Q: What does GGA-PBEsol give for NaLuW2O8 (space group C2/c)?
A: The unit-cell volume (48 atoms) is 601.9 Å³ and the volume per atom is 12.54 Å³.

Q: What does Stillinger-Weber (force field) give for Zn$_6$SSe$_5$ (space group Cm, #8)?
A: The unit cell volume (24 atoms) is 535.1 Å³ and the volume per atom is 22.30 Å³.

Q: What does r²SCAN give for the tantalum niobium vanadium nitride TaNb$_2$VN$_4$ (space group P3m1, #156)?
A: The cell volume V is 82.41 Å³, the number of formula units Z is 1 and the volume per atom is 10.30 Å³.

Q: What does r²SCAN+U give for double perovskite Sm$_2$NiMnO$_6$?
A: The unit cell volume (20 atoms) is 224.4 Å³.